With DFT-r2SCAN, we obtain for Cs₆MgTl₆Sn₆ in R3̄ a ΔHf of -0.25 eV per atom.
With DFT-r2SCAN, we obtain for AgCuSe in Pnma an electron effective mass for density of states calculations of 0.57 m0, a Nc at 300 K of 1.1e+19 per cm³, an energy offset of the second conduction band from the first of 0.94 eV, an effective hole mass of 0.69 m0, a hole density-of-states effective mass of 2.3 m0 and an effective density of states for holes at T = 300 K of 8.7e+19 per cm³.
Calculations on Hf₅Cu₃ in P4/mmm with DFT-r2SCAN yield an avg. Bader vol. (Hf) of 17.4 Å3 and an avg. Bader vol. (Cu) of 18.5 Å3.
Calculations on tetragonal BaMoO₄(112) deposited on orthorhombic Sb₂S₃(101), lattice match 3 with r²SCAN+rVV10 with HSE06 band edges yield a valence-band edge of BaMoO₄ above that of Sb₂S₃ of -2.36 eV and a conduction-band edge of BaMoO₄ above that of Sb₂S₃ of 1.38 eV.
With DFT-r2SCAN, we obtain for Pd₂CuIn in P4/mmm a volume of 15.3 Å³ per atom.
Calculations on Sc₂S₃ in Pnma (300 K) with DFT-r2SCAN yield a lattice contribution to the thermal conductivity parallel to a of 2.7 W/mK, a κph ∥ b of 1.9 W/mK and a κL along c of 2.2 W/mK.
With HSE06 + spin-orbit coupling, we obtain for ordered Ga₀.₂₅Al₀.₇₅Sb in P4̄3m an intrinsic S at 600 K of -302 uV/K and an intrinsic S at 900 K of -183 uV/K.
With DFT-r2SCAN, we obtain for the Sr₃Cu₂Sc₂O₅S₂ (103) surface in I4/mmm (a half-occupied layer of Sr termination above S, from the bulk band edges) a surface electron affinity of 1.30 eV.
With DFT-r2SCAN, we obtain for Ag₂HfSn in P4/mmm a second-order elastic constant C11 of 149 GPa, a second-order elastic constant C12 of 122 GPa, a second-order elastic constant C13 of 77.9 GPa, a second-order elastic constant C33 of 126 GPa, a second-order elastic constant C44 of 44.0 GPa and a second-order elastic constant C66 of 87.2 GPa.
With DFT-r2SCAN, we obtain for La₂H₅ in I4₁/amd a second-order elastic constant C11 of 98.3 GPa, a second-order elastic constant C12 of 58.1 GPa, a second-order elastic constant C13 of 59.1 GPa, a second-order elastic constant C33 of 106 GPa, a second-order elastic constant C44 of 67.0 GPa and a second-order elastic constant C66 of 66.8 GPa.
With DFT-r2SCAN, we obtain for UNbB₄ in P6/mmm a Vzz at the Nb nucleus of 1.18 ×10²¹ V/m², an asymmetry parameter η of the Nb EFG tensor of 0.00, an abs(CQ) for Nb of 9.11 MHz, a highest ν_NQR(Nb) of 1.52 MHz, a Vzz at the B nucleus of 0.14 ×10²¹ V/m² and an asymmetry parameter η of the B EFG tensor of 0.00.
With DFT-r2SCAN, we obtain for BaLuSi₄N₇ in P6₃mc a valence-band separation Ev1 − Ev2 of 0.31 eV.
Calculations on the complex formed by a C dopant on an O site and a S dopant on an O site in β-Ga₂O₃ in C2/m with PBE0 (remark: the host may rearrange around C_O(+2)) yield an Eb for C_O²⁺ + S_O⁰ ⇌ (C_O–S_O)²⁺ (positive if bound) of 0.56 eV.
Calculations on amorphous In55Ga45 oxide with r²SCAN with HSE06's shift (remark: a learned potential made the glass) yield an index of refraction (n) for 633 nm light of 2.051.
With DFT-r2SCAN, we obtain for BaSrAmSbO₆ in P1̄ a ΔHf of -2.72 eV per atom.
With DFT-r2SCAN, we obtain for the BiAlIrO₆ (101̄2) surface in P3̄1c (2 O termination above 2 O and AlIr) a surface relaxation Δz of the outer O atoms (relative to the slab center, outward positive) of -0.12 Å.
Calculations on ordered Mg₀.₂Zn₀.₈S in I4̄m2 with PET-MAD-S 1.6 (machine-learned potential) yield a volume of 20.2 Å³ per atom.
Calculations on BaNiAtO₆ in C2 (600 K) with r²SCAN+U yield a phonon frequency below which 50% of the heat is carried of 55 cm-1 and a phonon frequency below which 90% of the heat is carried of 147 cm-1.
Calculations on YVSb3 in Pbcm with DFT-r2SCAN yield a ΔHf of -0.64 eV per atom.
With DFT-r2SCAN, we obtain for the NbBe₁₂ (101) surface in I4/mmm (Be termination above NbBe₄) a WF of 4.66 eV.
With DFT-PBEsol, we obtain for Cs₂BaCd₂S₄ in C2/m a volume of 31.1 Å³ per atom.
With r²SCAN+rVV10, we obtain for CrPS₃ in Pnma a second-order elastic constant C11 of 33.2 GPa, a second-order elastic constant C12 of 26.0 GPa, a second-order elastic constant C13 of 14.7 GPa, a second-order elastic constant C22 of 133 GPa, a second-order elastic constant C23 of 19.7 GPa and a second-order elastic constant C33 of 28.7 GPa.
Calculations on the (110) surface of CeRu4P12 in Im-3 (ending in half a plane of P over P) with DFT-r2SCAN yield a WF of 5.05 eV.
With rVV10, we obtain for a free-standing 2D crystal of Cu₂CrS₄ in P4̄2m (N = 3 layers) a cleavage energy of 0.40 J/m².
With DFT-HSE06, we obtain for the cristobalite-like GeSe₂ (110) surface in I4̄2d (a half-occupied layer of GeSe₂ termination above GeSe₂, from the bulk band edges) a surface IP of 6.43 eV.
Calculations on SrLaCuSe₃ in P2₁/m with r²SCAN+rVV10 shifted to the HSE06 gap yield a computed E_onset − Eg of 0.84 eV, a lowest photon energy with direct absorption coefficient α_dir ≥ 10 μm⁻¹ of 3.14 eV, an α at 589 nm (direct transitions only) of 0.41 per μm and an ideal solar cell efficiency for a 0.5 μm thick absorber with direct absorption only of 12.5 %.
Calculations on a neutral Hg antisite on the Zn site (next to 4 Te) in HgZnSeTe in P3m1 (32-atom supercell, referenced to the pure elements) with DFT-PBEsol yield a defect formation energy of 0.62 eV.
Calculations on a CuZn(110) contact to monolayer WSe₂ with r²SCAN+rVV10 yield a height of the monolayer above the substrate surface of 2.683 Å, a work function Φ of the contact of 4.802 eV and a vacuum level with the sheet relative to that without it of -0.650 eV.
With r²SCAN+rVV10, we obtain for TlSr₂LaS₄ in P2/m a hole mass 19° off the ab-plane normal of 0.34 m0, a hole eff. mass (b direction) of 0.52 m0 and a mh at 19° to [100] of 1.2 m0.
Experimentally, Cu2(PO4)(OH) (libethenite, Pnnm) has a density of 3.93 g/cm³ (single crystal, calculated from unit cell, X-ray). With DFT-r2SCAN, we obtain for Cu2(PO4)(OH) in P21/c an energy above the ground-state hull of 3 meV per atom, an atomisation energy per atom of 4.55 eV per atom and a ρ of 4.01 g/cm3.
With DFT-r2SCAN, we obtain for Mn₅Ga₂Si in I4/mmm a Mn 3d partial density of states at the Fermi level per eV per Mn atom of 0.54, a Ga 4s partial density of states at the Fermi level per eV per Ga atom of 0.018, a Ga 4p partial density of states at the Fermi level per eV per Ga atom of 0.13 and a Si 3p partial density of states at the Fermi level per eV per Si atom of 0.19.
Calculations on ZnGa₂Te₂Se₂ in P1 (300 K) with r²SCAN+rVV10 yield a phonon frequency below which 50% of the heat is carried of 36 cm-1 and a phonon frequency below which 90% of the heat is carried of 68 cm-1.